SrCaC2O6 (space group Pmc21, #26), La at the Ca position / r2SCAN with HSE06 band edges (remark: further charges may be stable) / E_ZPL (hole capture, initial charge -1): 5.04 eV / relaxation energy for hole capture in charge state -1: 1.71 eV / average phonon energy ⟨ħω⟩ for hole trapping at a defect of charge -1: 100 meV / lower bound on the HR factor for hole capture at charge -1: 17.0 / classical barrier for nonradiative hole capture in charge state -1: 1.63 eV / luminescence band maximum for radiative capture of a hole by the defect with charge -1: 3.33 eV
alpha-niobium dioxide (space group I41/a, #88), missing O atom, Wyckoff position 16f (0.12, 0.01, 0.26) / DD-RSH-CAM (remark: further charges may be stable; The perfect crystal gains by a distortion that a defect or a carrier set off in another calculation, so it is probably unstable at 0 K, and these numbers are for the undistorted form) / E_ZPL (hole capture, initial charge 0): 0.80 eV / relaxation energy for hole capture in charge state 0: 0.35 eV / average phonon energy ⟨ħω⟩ for hole trapping at a defect of charge 0: 60 meV / classical barrier for nonradiative hole capture in charge state 0: 0.15 eV / luminescence band maximum for radiative capture of a hole by the defect with charge 0: 0.45 eV / luminescence band width at 300 K for capture of a hole by the defect with charge 0: 0.37 eV
ZnAg2SiS4 (space group Pc, #7), missing S atom, Wyckoff position 2a (0.82, 0.34, 0.72) / r2SCAN with HSE06 band edges (remark: further charges may be stable) / E_ZPL (electron capture, initial charge +2): 1.67 eV / structural relaxation energy after a defect of charge +2 captures an electron: 0.53 eV / avg. phonon energy (e⁻ capture at q = +2): 35 meV / S (Huang–Rhys, lower bound) for e⁻ capture at q = +2: 15.0 / classical electron capture barrier ΔE_b (initial charge +2): 0.61 eV / vertical emission energy for radiative electron capture by the +2 state: 1.14 eV
silver hexaselenohypodiphosphate (Ag2PSe3) (space group P212121, #19), missing Se atom, Wyckoff position 4a (0.24, 0.2, 0.79) / r2SCAN with HSE06 band edges / E_ZPL (hole capture, initial charge -2): 1.07 eV / relaxation energy for hole capture in charge state -2: 0.35 eV / average phonon energy ⟨ħω⟩ for hole trapping at a defect of charge -2: 12 meV / lower bound on the HR factor for hole capture at charge -2: 28.7 / classical barrier for nonradiative hole capture in charge state -2: 0.37 eV / luminescence band maximum for radiative capture of a hole by the defect with charge -2: 0.72 eV
Bi2(SeO3)3 (space group P21/c), N on O's site, site 4e at 0.49 0.03 0.3 / r2SCAN with HSE06 band edges / E_ZPL (electron capture, initial charge 0): 3.24 eV / structural relaxation energy after a defect of charge 0 captures an electron: 1.16 eV / avg. phonon energy (e⁻ capture at q = 0): 46 meV / S (Huang–Rhys, lower bound) for e⁻ capture at q = 0: 25.4 / classical electron capture barrier ΔE_b (initial charge 0): 0.93 eV / vertical emission energy for radiative electron capture by the 0 state: 2.08 eV
triclinic bismuth niobate, N at the O position, Wyckoff position 2i (0.42, 0.45, 0.23) / r2SCAN with HSE06 band edges / E_ZPL (electron capture, initial charge 0): 2.86 eV / structural relaxation energy after a defect of charge 0 captures an electron: 0.85 eV / avg. phonon energy (e⁻ capture at q = 0): 56 meV / S (Huang–Rhys, lower bound) for e⁻ capture at q = 0: 15.3 / classical electron capture barrier ΔE_b (initial charge 0): 1.19 eV / vertical emission energy for radiative electron capture by the 0 state: 2.01 eV
ZrK2Ge2O7 (space group C2/c, #15), Zr-on-K antisite / r2SCAN with HSE06 band edges / E_ZPL (hole capture, initial charge -3): 4.31 eV / relaxation energy for hole capture in charge state -3: 1.33 eV / average phonon energy ⟨ħω⟩ for hole trapping at a defect of charge -3: 39 meV / lower bound on the HR factor for hole capture at charge -3: 34.0 / classical barrier for nonradiative hole capture in charge state -3: 1.67 eV / luminescence band maximum for radiative capture of a hole by the defect with charge -3: 2.98 eV
KCaF3 (space group Pnma), interstitial F / r2SCAN with HSE06 band edges / E_ZPL (electron capture, initial charge 0): 6.42 eV / structural relaxation energy after a defect of charge 0 captures an electron: 2.69 eV / avg. phonon energy (e⁻ capture at q = 0): 54 meV / S (Huang–Rhys, lower bound) for e⁻ capture at q = 0: 50.0 / classical electron capture barrier ΔE_b (initial charge 0): 1.29 eV / vertical emission energy for radiative electron capture by the 0 state: 3.73 eV